Calculated properties

Crystal, System, Theory, Remark, Result
amorphous Sc40O60, Nb substituting for Sc (Nb(Sc)), HSE06, this method missed its lab check; a learned potential made the glass; only 3 of 6 sites gave a value, "standard deviation over sites of the vertical charge transition level above the VBM, charge -1 to 0 0.12 eV"
amorphous Al25Hf12.5O62.5, native Al interstitial (Al(i)), HSE06, this method missed its lab check; a learned potential made the glass; only 2 of 6 sites gave a value, "standard deviation over sites of the vertical charge transition level above the VBM, charge +2 to +1 0.31 eV"
amorphous Ta28.57O71.43, Bi substituting for Ta (Bi(Ta)), HSE06, this method missed its lab check; a learned potential made the glass, "standard deviation over sites of the vertical charge transition level above the VBM, charge -1 to -2 0.79 eV; standard deviation over sites of the vertical charge transition level above the VBM, charge -2 to -1 0.13 eV"
amorphous Al40O60, Mo substituting for Al (Mo(Al)), HSE06, this method missed its lab check; a learned potential made the glass; only 2 of 6 sites gave a value, "standard deviation over sites of the vertical charge transition level above the VBM, charge 0 to -1 0.05 eV"
amorphous Al50N50, Mo substituting for Al (Mo(Al)), HSE06, this method missed its lab check in oxides; a learned potential made the glass, "standard deviation over sites of the vertical charge transition level above the VBM, charge +3 to +2 0.23 eV; standard deviation over sites of the vertical charge transition level above the VBM, charge +2 to +1 0.17 eV; standard deviation over sites of the vertical charge transition level above the VBM, charge +1 to +2 0.29 eV; standard deviation over sites of the vertical charge transition level above the VBM, charge +1 to 0 0.56 eV; standard deviation over sites of the vertical charge transition level above the VBM, charge 0 to +1 0.34 eV; standard deviation over sites of the vertical charge transition level above the VBM, charge -1 to 0 0.24 eV"